First-principles data

At the HSE06 hybrid DFT level, La vacancy in LaZn3As3 (Pnma) shows a (0/1-) defect level above the top of the valence band of 0.00 eV, a (0/1-) defect level below the bottom of the conduction band of 0.44 eV, a (1-/2-) defect level above the top of the valence band of 0.03 eV, a (1-/2-) defect level below the bottom of the conduction band of 0.42 eV, a (2-/3-) defect level above the top of the valence band of 0.06 eV and a (2-/3-) defect level below the bottom of the conduction band of 0.38 eV.
According to r2SCAN+rVV10, amorphous Hf54Si25Al21 oxynitride with 30% N (remark: a learned potential made the glass) has a mass density of 7.08 g cm⁻³.
According to HSE06 hybrid DFT, C₁₆H₂₆B₂N₂O₈ (P1) has a calculated lowest direct bandgap of 5.21 eV and a calculated band gap with SOC of 5.21 eV.
According to r2SCAN meta-GGA, LaCuP (P-6m2) has a CIE L* of 72, a colour parameter a* of -2, a b* of 7 and a C* of 7.
According to r2SCAN meta-GGA, Ba2Mg6In3 (P-62m) has a mean net atomic charge of Ba from Bader analysis of 1.21 e, a mean net atomic charge of Mg from Bader analysis of 0.88 e and a mean net atomic charge of In from Bader analysis of -2.56 e.
According to r2SCAN meta-GGA, Sc₈ZrN₆ (R-3) has a formation energy per atom of -1.73 eV atom⁻¹.
According to r2SCAN meta-GGA, Bi2SiO5 (Cmc21) has an electron band mass of 0.52 m0.
At the r2SCAN meta-GGA level, Ta₂NiZn₃ (P6₃/mmc) shows a C_abs/V of a small sphere in water (400–700 nm) of 16 μm²/μm³ and a C_abs/V of a small sphere in water (700–1350 nm) of 4.8 μm²/μm³.
At the r2SCAN meta-GGA level, CoRh₅Al₄ (P4/mmm) shows a compression modulus of 214 GPa.
At the r2SCAN with HSE06 band edges level, Au vacancy in AgAuF4 (I4/mcm) (in the growth that favours it most) (remark: further charges may be stable) shows an E_form (EF at midgap) of 1.55 eV.
At the r2SCAN meta-GGA level, CuTcO₄Br (P-1) shows a me* at 12° from a of 2.7 m0, an electron effective mass at 12° from [01−1] of 25 m0 and an electron effective mass at 23° from [111] of 32 m0.
According to r2SCAN+rVV10 shifted to the HSE06 gap, RbTlSiSeS₂ (C2/m) has a n (λ = 589 nm, E at 20° to a) of 2.33, an index of refraction for b-polarized light (589 nm) of 2.41 and a refractive index at 589 nm at 55° to the c axis of 2.48.
At the r2SCAN meta-GGA level, Y₂RuCu₃Ga₄ (P-4m2) shows an unscreened Drude plasma energy of 4.08 eV, a smallest eigenvalue of the unscreened plasma frequency tensor of 2.36 eV, a lowest plasmon energy ħω_pl of 14.45 eV, a Q_LSP (−ε′/ε″) at 633 nm of 0.49, an opaque-surface solar absorptance α_sol of 37 % and a luminous transmittance of a 10 nm thick film of 31 %.
According to r2SCAN meta-GGA, Ca4PtGa12 (Im-3m) has a volume per atom of 19.2 Å^3/atom.
At the r2SCAN+rVV10 level, Cu₂CrS₄ (P-42m) shows a root-mean-square displacement of Cu along one axis at 0 K of 0.049 angstrom, a root-mean-square displacement of Cr along one axis at 0 K of 0.040 angstrom and a root-mean-square displacement of S along one axis at 0 K of 0.053 angstrom.
At the r2SCAN meta-GGA level, ThRu2Ge2 (I4/mmm) shows a reflectance at 450 nm of 41 %, a reflectance at 550 nm of 43 %, a reflectance at 633 nm of 45 % and a reflectance at 650 nm of 44 %.